DFT results

Formula; Space group; Functional; Remark; Result
ScRuPdSn; F-43m; r2SCAN; elastically unstable; "C11 128 GPa; C12 176 GPa; C44 80.9 GPa"
Y3Ag3ZrSe8; R-3m; r2SCAN+rVV10; -; "C11 110 GPa; C12 39.3 GPa; C13 40.6 GPa; C33 69.1 GPa; C44 9.4 GPa; C14 -3.3 GPa"
orthorhombic RhSc3Y3Si2; Amm2, no. 38; r2SCAN; -; "C44 47.0 GPa; C55 60.3 GPa; C66 59.6 GPa"
cubic Zn4P6N12S; I-43m, no. 217; r2SCAN; -; "C11 256 GPa; C12 120 GPa; C44 104 GPa"
hexagonal FeCa3N3; P63/m, no. 176; r2SCAN; -; "C11 139 GPa; C12 51.9 GPa; C13 49.8 GPa; C33 185 GPa; C44 49.9 GPa"
orthorhombic GaInCa2S5; Cmc21, no. 36; r2SCAN; -; "C11 135 GPa; C12 35.0 GPa; C13 23.6 GPa; C22 54.9 GPa; C23 51.3 GPa; C33 62.7 GPa"
monoclinic In2Mg3F8; C2/m, no. 12; r2SCAN+rVV10; -; "C11 18.6 GPa; C12 9.9 GPa; C13 16.6 GPa; C22 81.0 GPa; C23 18.2 GPa; C33 63.4 GPa"
rhombohedral GaNi2Co2; R-3m, no. 166; r2SCAN; -; "C11 341 GPa; C12 142 GPa; C13 89.7 GPa; C33 358 GPa; C44 60.5 GPa; C14 -57.0 GPa"